Calculated properties

compound, symmetry, system, method, result
Mo₂Co₃Si₄, "Imm2, orthorhombic", +2.4% biaxial strain in the (001) plane, r²SCAN, average DOS within approximately ±0.2 eV of the Fermi level 0.728 states/eV per atom; mean in-plane stress σ∥ (positive = tensile) 7.925 GPa
Al₃Ga₂N₄As, "R3m, rhombohedral", -, r²SCAN, average DOS within approximately ±0.2 eV of the Fermi level 0.115 states/eV per atom
IrPt₄, "I4/m, tetragonal", -, mBEEF, average DOS within approximately ±0.2 eV of the Fermi level 1.391 states/eV per atom
PdCu, "P4/mmm, tetragonal", on the lattice of AuCu, r²SCAN, average DOS within approximately ±0.2 eV of the Fermi level 0.556 states/eV per atom; average band velocity magnitude at EF 5.448 10⁵ m/s
Cr₂Mn(10-11) slab, "P-3m1, trigonal", 9.9 Å film, GGA-PBEsol, average DOS within approximately ±0.2 eV of the Fermi level 1.312 states/eV per atom
ReRh₂, "Cmcm, orthorhombic", -, r2SCAN+rVV10, average DOS within approximately ±0.2 eV of the Fermi level 0.595 states/eV per atom
AuZn₂Ag, "P4/mmm, tetragonal", -, LDA, average DOS within approximately ±0.2 eV of the Fermi level 0.239 states/eV per atom; average band velocity magnitude at EF 13.67 10⁵ m/s; VRH shear modulus G 38.43 GPa; modulus of elasticity (Hill average) 106.6 GPa; elastic stiffness constant C11 169.8 GPa; elastic stiffness constant C12 152.1 GPa
ZrW₂Mo₂C₅, "P3m1, trigonal", -, WC, average DOS within approximately ±0.2 eV of the Fermi level 0.386 states/eV per atom
CaTiPt2Al, I-4m2, -, LDA, average DOS within approximately ±0.2 eV of the Fermi level 0.900 states/eV per atom
NbCo₄Al, "F-43m, cubic", +1.5% uniaxial strain along [001], HSE, average DOS within approximately ±0.2 eV of the Fermi level 0.552 states/eV per atom; energy relative to the unstrained structure 1.595 meV per atom; uniaxial normal stress (compression negative) 2.999 GPa
Zn₂InAs₂, "I4/mmm, tetragonal", -, r²SCAN, average DOS within approximately ±0.2 eV of the Fermi level 0.316 states/eV per atom
TiTaNiAl5, P2, -, MS-PBEl, average DOS within approximately ±0.2 eV of the Fermi level 0.636 states/eV per atom
HfVC, Pmn21, -, r²SCAN, average DOS within approximately ±0.2 eV of the Fermi level 0.644 states/eV per atom; direction-averaged ωp 3.719 eV; direction-averaged resistivity scaling figure of merit (ρ0λ) 11.96 10⁻¹⁶ Ω m²
Si₂C₃, "Imm2, orthorhombic", at 1 GPa, rev-vdW-DF2, average DOS within approximately ±0.2 eV of the Fermi level 0.155 states/eV per atom
CoPt5Zn4, P4/mmm, -, r2SCAN+rVV10, average DOS within approximately ±0.2 eV of the Fermi level 0.322 states/eV per atom; near-EF spin polarization -28.97 %; largest atomic spin magnetic moment 2.244 μB
Al, "P6/mmm, hexagonal", -, r²SCAN, average DOS within approximately ±0.2 eV of the Fermi level 0.477 states/eV per atom
Ir₄Zn₃In₃, "P2/m, monoclinic", -, SCAN, average DOS within approximately ±0.2 eV of the Fermi level 0.390 states/eV per atom
Cu₅Si, "R32, rhombohedral", -, GGA-PBEsol, average DOS within approximately ±0.2 eV of the Fermi level 0.282 states/eV per atom; direction-averaged ωp 6.571 eV; unscreened plasma energy in the basal plane 6.581 eV; Drude plasma energy ħω_p along the c axis 6.549 eV; direction-averaged resistivity scaling figure of merit (ρ0λ) 9.604 10⁻¹⁶ Ω m²; resistivity–mean free path product in the basal plane 9.090 10⁻¹⁶ Ω m²
V8Au, I4/mmm, +2% biaxial strain in the (001) plane, HSE12, average DOS within approximately ±0.2 eV of the Fermi level 0.594 states/eV per atom; energy relative to the unstrained structure 9.665 meV per atom; mean in-plane stress σ∥ (positive = tensile) 5.768 GPa
Ti₂CrN, "R-3m, rhombohedral", -, optB86b-vdW+SOC, average DOS within approximately ±0.2 eV of the Fermi level 0.917 states/eV per atom; largest atomic spin magnetic moment 1.572 μB; magnitude of the largest atomic orbital magnetic moment 0.021 μB
Ni2CuAl, Pmmn, on the lattice of Ni2CuSn, r²SCAN, average DOS within approximately ±0.2 eV of the Fermi level 0.467 states/eV per atom
Sr₂MgAlIn₂, "Cm, monoclinic", -, LDA, average DOS within approximately ±0.2 eV of the Fermi level 0.440 states/eV per atom
Ti2NbCN2, I4mm, "(110) surface, 10.7 Å film", HSE12+SOC, average DOS within approximately ±0.2 eV of the Fermi level 0.257 states/eV per atom
Y₃GeC, "Pm-3m, cubic", -, HSE, average DOS within approximately ±0.2 eV of the Fermi level 0.352 states/eV per atom
Ga2S2Te, R-3m, -3% biaxial strain in the (0001) plane, LDA, average DOS within approximately ±0.2 eV of the Fermi level 0.261 states/eV per atom; energy relative to the unstrained structure 19.39 meV per atom; mean in-plane stress σ∥ (positive = tensile) -4.931 GPa
Cu2SiS4, I-42m, -, HSE, average DOS within approximately ±0.2 eV of the Fermi level 0.615 states/eV per atom
V4ZnC2P, P-6m2, on the lattice of V4AlC2P, GGA-PBEsol, average DOS within approximately ±0.2 eV of the Fermi level 0.461 states/eV per atom
LaYTe₂N₆, "Amm2, orthorhombic", -, GGA-PBEsol, average DOS within approximately ±0.2 eV of the Fermi level 0.307 states/eV per atom
La₂Sb, "I4/mmm, tetragonal", -, PBEsol+SOC, average DOS within approximately ±0.2 eV of the Fermi level 1.405 states/eV per atom
Hf₅Fe₄Ga, "P4/mmm, tetragonal", -, HSE, average DOS within approximately ±0.2 eV of the Fermi level 0.283 states/eV per atom; largest atomic spin magnetic moment 1.677 μB
Cu6AlGe, P4/mmm, -, r²SCAN, average DOS within approximately ±0.2 eV of the Fermi level 0.282 states/eV per atom
LuYTl₆, "P4/mmm, tetragonal", +1.5% shear strain between [100] and [001], r²SCAN, average DOS within approximately ±0.2 eV of the Fermi level 0.453 states/eV per atom; energy relative to the unstrained structure 0.430 meV per atom; σ_shear 0.357 GPa